{"compound": "intermetallic LaAgAu₂In₄", "space_group": "P4/mmm", "method": "r2SCAN meta-GGA", "volume of the unit cell (8 atoms) [Å³]": 191.2, "volume per atom [Å³]": 23.90}